First-principles data

1. monoclinic Na$_3$Ni$_2$HfO$_6$ (space group C2/m): r²SCAN+U formation energy -2.07 eV per atom
2. orthorhombic Ti$_2$MnNi$_3$Sb$_3$ (space group Imm2): r²SCAN formation energy -0.55 eV per atom
3. Eu2GeMoO8 (space group I-4): r²SCAN formation energy -2.60 eV per atom
4. MgNbRu2 (space group P4/mmm): r²SCAN formation energy -0.31 eV per atom
5. triclinic Au$_2$SbAsS$_4$ (space group P1): r²SCAN formation energy -0.13 eV per atom
6. monoclinic LiPbAuS$_2$ (space group P2/c): r²SCAN formation energy -0.71 eV per atom
7. Mn3Zn5 (space group Cmmm): r²SCAN formation energy -0.09 eV per atom
8. Au4Zn (space group R-3m): GGA-PBEsol formation energy -0.07 eV per atom
9. tetragonal ordered Hf$_{0.25}$Zr$_{0.75}$InN$_2$ (space group I4mm): r²SCAN formation energy -0.86 eV per atom
10. monoclinic MnPt$_3$Ga$_2$ (space group C2/m): r²SCAN formation energy -0.64 eV per atom
11. KSrBO3 (space group P63/mmc): r²SCAN formation energy -2.71 eV per atom
12. orthorhombic Y$_2$AuAs (space group Cmcm): r²SCAN formation energy -1.33 eV per atom
13. tetragonal ordered Sc$_{0.25}$Ga$_{0.25}$Al$_{0.5}$N (space group P$\bar{4}$2m): AM05 formation energy -1.29 eV per atom
14. Ru2Co2Ag (space group I4mm): GGA-PBEsol formation energy 0.31 eV per atom
15. LaIn5 (space group Immm): r²SCAN formation energy -0.39 eV per atom
16. TaNbNi2 (space group P4/mmm): HSE (remark: doubtful: it includes the strain energy of another functional's geometry) formation energy -0.07 eV per atom
17. orthorhombic MgPb$_2$S$_2$Se (space group Immm): r²SCAN formation energy -0.93 eV per atom
18. monoclinic Ba$_3$Ta$_2$Se$_9$ (space group P2$_1$/c): GGA-PBEsol formation energy -1.29 eV per atom
19. CaCrF6 (space group R-3m): mBEEF formation energy -3.19 eV per atom
20. monoclinic BaHfN$_2$ (space group P2$_1$/c): r²SCAN+rVV10 formation energy -1.51 eV per atom
21. tetragonal ScHfCN (space group P4/mmm): r²SCAN formation energy -1.60 eV per atom
22. tetragonal Mg$_5$Zn$_2$O$_7$ (space group I4/mmm): GGA-PBEsol formation energy -2.42 eV per atom
23. cubic In$_3$(PO$_4$)$_2$ (space group I$\bar{4}$3d): r²SCAN formation energy -2.09 eV per atom
24. monoclinic Al$_2$Ge$_2$Te$_7$ (space group C2/m): GGA-PBEsol formation energy -0.03 eV per atom
25. orthorhombic FrP$_5$ (space group Pmc2$_1$): r²SCAN+rVV10 formation energy -0.30 eV per atom
26. cubic Pd$_2$AgAl (space group Fm$\bar{3}$m): r²SCAN formation energy -0.51 eV per atom
27. rhombohedral ordered In$_{0.75}$Ga$_{0.25}$P$_{0.25}$Sb$_{0.75}$ (space group R3m): MS0 formation energy -0.12 eV per atom
28. Mg2ScCu (space group I4/mmm): GGA-PBEsol formation energy -0.13 eV per atom
29. monoclinic Rb$_2$NaUCl$_8$ (space group P2/m): r²SCAN+U formation energy -1.97 eV per atom
30. rutile-type MnF$_2$: SCAN formation energy -2.85 eV per atom; vs experiment: formation enthalpy = -189 kcal/mol (single crystal, 298 K)
31. monoclinic SrBiF$_7$ (space group P2$_1$/m): r²SCAN formation energy -2.80 eV per atom
32. hexagonal LiDySn (space group P6$_3$mc): r²SCAN formation energy -0.76 eV per atom